monoclinic Zn$_{2}$RhF$_{8}$ (C2/m) | r²SCAN | cell volume V 263.1 Å³ | number of formula units Z 2 | volume per atom 11.96 Å³
cubic ruthenium metal (Ru) (Fm$\bar{3}$m) | PBE | cell volume V (4 atoms) 55.83 Å³
olivine magnesium orthosilicate | r²SCAN | conventional cell volume (Z = 4) 289.2 Å³
orthorhombic Mo$_{12}$FeSi$_{3}$ (Pmmm) | r²SCAN | unit-cell volume (Z = 1) 234.1 Å³
monoclinic TaNb$_{2}$Mo$_{2}$W$_{6}$ (Cm) | SevenNet-0 (machine-learned potential) | unit cell volume 366.4 Å³ | number of atoms in the cell 22 | volume per atom 16.66 Å³
monoclinic AlInB$_{3}$N$_{5}$ (Cm) | PET-OMAD-S (machine-learned potential) | volume of the unit cell (Z = 2) 163.8 Å³
tetragonal MgY$_{2}$ScP (P4/mmm) | PBEsol | volume of the unit cell 136.8 Å³ | number of formula units Z 1
rhombohedral Zr$_{2}$Mo$_{2}$C$_{3}$ (R$\bar{3}$m) | PET-OMat-S (machine-learned potential) | unit cell volume (hexagonal axes, Z = 3) 269.3 Å³
hexagonal CsTiBr$_{3}$ (P6$_{3}$/mmc) | r2SCAN+rVV10 | unit cell volume (Z = 2) 312.8 Å³ | volume per atom 31.28 Å³
orthorhombic (NO$_{2}$)TaF$_{6}$ (Cmmm) | r2SCAN+rVV10 | unit-cell volume (Z = 2) 260.4 Å³
monoclinic SrLaO$_{4}$ (C2/m) | PBEsol | volume of the unit cell (24 atoms) 376.8 Å³ | volume per atom 15.70 Å³
orthorhombic AgCu$_{2}$Al$_{2}$In$_{2}$ (Amm2) | PET-OMat-S (machine-learned potential) | unit-cell volume (28 atoms) 499.0 Å³